crystal; symmetry; method; remark; Seebeck coefficient S of the undoped material at 600 K [μV/K]; Seebeck coefficient S of the undoped material at 900 K [μV/K]
monoclinic Ta3SBr7; Cm; r2SCAN + spin-orbit coupling; "The undoped crystal's own electrons and holes change the coefficient by 10 μV/K or more up to 10¹⁸ per cm³ at 600 K and up to 10¹⁹ at 900 K, and the second set's often at heavier doping and lower temperature too. Those values, of which some even have their sign reversed, hang on the gap, and on giving electrons and holes the same relaxation time. r2SCAN usually makes a gap too narrow. HSE06 gives these bands a gap of 1.58 eV; The holes are so heavy that they may hop rather than move in bands, which the calculation assumes"; -430; -320